Within DD-RSH-CAM, BaSn2F5I (space group Pmma, no. 51) is found to have a theoretical maximum bandgap in the neighbourhood of the Fermi energy of 4.260 eV and a theoretical electronic gap between occupied and empty levels of 4.260 eV.